Simulation summary

## SnHfMnO₆ [P4₂nm, no. 102], for T = 300 K
r2SCAN+U results
lattice heat conductivity: 15 W m-1 K-1
lattice thermal conductivity without isotope scattering: 15 W m-1 K-1
lattice thermal conductivity κ_L for 100 nm grains: 8.1 W m-1 K-1
lattice thermal diffusivity (D_lat): 5.6 mm²/s
isochoric heat capacity per unit volume: 2.72 MJ/(m³ K)
heat-capacity-weighted anharmonic phonon linewidth as a percentage of frequency: 1.1

## GaScO₃ [C2/c, no. 15], for T = 600 K
r²SCAN results
lattice thermal conductivity along the a axis: 5.9 W m-1 K-1
phonon thermal conductivity along b: 6.6 W m-1 K-1
lattice thermal conductivity along the c axis: 8.8 W m-1 K-1

## Zn3(AsO4)2·4H2O [P-1], at 300 K
r²SCAN results
lattice heat conductivity: 3.2 W m-1 K-1
lattice thermal conductivity without isotope scattering: 3.2 W m-1 K-1
lattice thermal conductivity κ_L for 100 nm grains: 2.4 W m-1 K-1
lattice thermal diffusivity (D_lat): 1.3 mm²/s
isochoric heat capacity per unit volume: 2.52 MJ/(m³ K)

## MnYTe₃ [P2₁/m, no. 11], for T = 300 K
r2SCAN+rVV10 results
remark: metallic, and in good metals electrons carry most of the heat; the lattice part leaves out scattering by electrons, so may be too high
lattice heat conductivity: 1.4 W m-1 K-1
lattice thermal conductivity without isotope scattering: 1.4 W m-1 K-1
lattice thermal conductivity κ_L for 100 nm grains: 1.1 W m-1 K-1
lattice thermal diffusivity (D_lat): 1.0 mm²/s
isochoric heat capacity per unit volume: 1.43 MJ/(m³ K)
heat-capacity-weighted anharmonic phonon linewidth as a percentage of frequency: 2.8

## BiCaSr₂N [P4/mmm, no. 123], for T = 300 K
r2SCAN+rVV10 results
lattice heat conductivity: 3.4 W m-1 K-1
lattice thermal conductivity without isotope scattering: 3.4 W m-1 K-1
lattice thermal conductivity κ_L for 100 nm grains: 2.8 W m-1 K-1
lattice thermal diffusivity (D_lat): 2.3 mm²/s
isochoric heat capacity per unit volume: 1.47 MJ/(m³ K)
heat-capacity-weighted anharmonic phonon linewidth as a percentage of frequency: 2.4

## SrGeOS2 [P212121], at 600 K
r²SCAN results
lattice thermal conductivity along the a axis: 1.1 W m-1 K-1
phonon thermal conductivity along b: 0.72 W m-1 K-1
lattice thermal conductivity along the c axis: 0.66 W m-1 K-1

## AlLaBa₂Te₅ [Cmc2₁, no. 36], for T = 300 K
r2SCAN+rVV10 results
lattice thermal conductivity along the a axis: 2.2 W m-1 K-1
phonon thermal conductivity along b: 0.59 W m-1 K-1
lattice thermal conductivity along the c axis: 0.83 W m-1 K-1

## NbKS₂ [P6₃/mmc, no. 194], for T = 300 K
r²SCAN results
lattice heat conductivity: 12 W m-1 K-1
lattice thermal conductivity without isotope scattering: 13 W m-1 K-1
lattice thermal conductivity κ_L for 100 nm grains: 7.9 W m-1 K-1
lattice thermal diffusivity (D_lat): 6.8 mm²/s
isochoric heat capacity per unit volume: 1.83 MJ/(m³ K)
heat-capacity-weighted anharmonic phonon linewidth as a percentage of frequency: 0.74

## palladseite (Pd₁₇Se₁₅), for T = 300 K
r²SCAN results
remark: metallic, and in good metals electrons carry most of the heat; the lattice part leaves out scattering by electrons, so may be too high
lattice heat conductivity: 1.5 W m-1 K-1
lattice thermal conductivity without isotope scattering: 1.5 W m-1 K-1
lattice thermal conductivity κ_L for 100 nm grains: 1.1 W m-1 K-1
lattice thermal diffusivity (D_lat): 0.74 mm²/s
isochoric heat capacity per unit volume: 2.06 MJ/(m³ K)
heat-capacity-weighted anharmonic phonon linewidth as a percentage of frequency: 2.0

## CaZn2Ti2O7 [Imm2], at 600 K
r²SCAN results
lattice thermal conductivity along the a axis: 3.9 W m-1 K-1
phonon thermal conductivity along b: 2.5 W m-1 K-1
lattice thermal conductivity along the c axis: 2.9 W m-1 K-1

## FePS [Pmn2₁, no. 31], for T = 600 K
r²SCAN results
remark: metallic, and in good metals electrons carry most of the heat; the lattice part leaves out scattering by electrons, so may be too high
lattice heat conductivity: 20 W m-1 K-1
lattice thermal conductivity without isotope scattering: 20 W m-1 K-1
lattice thermal conductivity κ_L for 100 nm grains: 15 W m-1 K-1
lattice thermal diffusivity (D_lat): 6.7 mm²/s
isochoric heat capacity per unit volume: 2.93 MJ/(m³ K)
heat-capacity-weighted anharmonic phonon linewidth as a percentage of frequency: 0.57

## BaNd2ZnO5 [I4/mcm], at 300 K
r²SCAN results
lattice heat conductivity: 3.1 W m-1 K-1
lattice thermal conductivity without isotope scattering: 3.1 W m-1 K-1
lattice thermal conductivity κ_L for 100 nm grains: 2.5 W m-1 K-1
lattice thermal diffusivity (D_lat): 1.3 mm²/s
isochoric heat capacity per unit volume: 2.41 MJ/(m³ K)
heat-capacity-weighted anharmonic phonon linewidth as a percentage of frequency: 3.2